| compound | method | remark | result |
|---|---|---|---|
| AlBaBON glass (18.6 at.% Al, 15 at.% Ba, 10.6 at.% B, 49.6 at.% O and 6.1 at.% N) | r²SCAN+rVV10 | a learned potential made the glass | harmonic heat capacity (100 K) 0.219 J/(g K); harmonic heat capacity (150 K) 0.304 J/(g K); harmonic heat capacity (200 K) 0.373 J/(g K); harmonic heat capacity (250 K) 0.429 J/(g K); harmonic heat capacity (300 K) 0.474 J/(g K); harmonic heat capacity (400 K) 0.539 J/(g K) |
| Ga-Ge-O glass (cation ratio Ga:Ge = 79:21) | r²SCAN+rVV10 | a learned potential made the glass | harmonic heat capacity (500 K) 0.593 J/(g K); harmonic heat capacity (600 K) 0.616 J/(g K) |